{"compound": "Na₄AgF₅", "space_group": "Immm", "system": "Ag self-interstitial", "method": "r2SCAN with HSE06 band edges", "unpaired electron count at charge +1": 0.00, "unpaired electron count at charge 0": 1, "unpaired electron count at charge -1": 0.00}
{"compound": "scheelite-type barium tungstate", "space_group": "I4₁/a", "system": "O self-interstitial", "method": "r2SCAN with HSE06 band edges", "unpaired electron count at charge +3": 1, "unpaired electron count at charge +2": 0.00, "unpaired electron count at charge +1": 1, "unpaired electron count at charge 0": 0.00, "unpaired electron count at charge -1": 1, "unpaired electron count at charge -2": 0.00}
{"compound": "SrTiSiO5", "space_group": "C2/c", "system": "Sr vacancy", "method": "r2SCAN with HSE06 band edges", "remark": "further charges may be stable", "unpaired electron count at charge +4": 0.00, "unpaired electron count at charge +2": 0.00, "unpaired electron count at charge -1": 1, "unpaired electron count at charge -2": 0.00}
{"compound": "alpha-molybdic oxide", "system": "Cu interstitial", "method": "r2SCAN+rVV10 with HSE06 band edges", "remark": "further charges may be stable", "unpaired electron count at charge +3": 0.00, "unpaired electron count at charge +2": 1, "unpaired electron count at charge +1": 0.00, "unpaired electron count at charge 0": 1}
{"compound": "Ba₂Ca(BO₃)₂", "space_group": "C2/m", "system": "B vacancy", "method": "r2SCAN with HSE06 band edges", "remark": "further charges may be stable", "unpaired electron count at charge +2": 1, "unpaired electron count at charge +1": 0.00, "unpaired electron count at charge -1": 0.00, "unpaired electron count at charge -3": 0.00}
{"compound": "BaB₂Se₄", "space_group": "Cccm", "system": "K dopant on a Ba site", "method": "r2SCAN+rVV10 with HSE06 band edges", "remark": "further charges may be stable", "unpaired electron count at charge 0": 1, "unpaired electron count at charge -1": 0.00}
{"compound": "orthorhombic barium digermanide", "system": "Al dopant on a Ge site, Wyckoff 4c, x = 0.42, y = 0.25, z = 0.59", "method": "r2SCAN with HSE06 band edges", "unpaired electron count at charge 0": 1, "unpaired electron count at charge -1": 0.00}
{"compound": "BaMgBiF", "space_group": "P4/nmm", "system": "Co dopant on a Mg site", "method": "r2SCAN+rVV10 with HSE06 band edges", "unpaired electron count at charge 0": 3, "unpaired electron count at charge -1": 2}
{"compound": "Y₂MoO₃(SeO₃)₃", "space_group": "P1̄", "system": "Mg dopant on an Y site, 2i Wyckoff site with reduced coordinates (0.27, 0.36, 0.49)", "method": "r2SCAN with HSE06 band edges", "unpaired electron count at charge +2": 1, "unpaired electron count at charge +1": 0.00, "unpaired electron count at charge 0": 1, "unpaired electron count at charge -1": 0.00}
{"compound": "3R-tungsten disulphide", "space_group": "R3m", "system": "Re dopant on a W site", "method": "r2SCAN+rVV10 with HSE06 band edges", "unpaired electron count at charge +1": 0.00, "unpaired electron count at charge 0": 1, "unpaired electron count at charge -1": 0.00}
{"compound": "K₂ZrGe₂O₇", "space_group": "C2/c", "system": "Ba dopant on a K site", "method": "r2SCAN with HSE06 band edges", "unpaired electron count at charge +1": 0.00, "unpaired electron count at charge 0": 1, "unpaired electron count at charge -1": 0.00}
{"compound": "CdAlSbS", "space_group": "R3m", "system": "Al vacancy", "method": "r2SCAN+rVV10 with HSE06 band edges", "remark": "further charges may be stable", "unpaired electron count at charge +1": 0.00, "unpaired electron count at charge -1": 0.00, "unpaired electron count at charge -2": 1}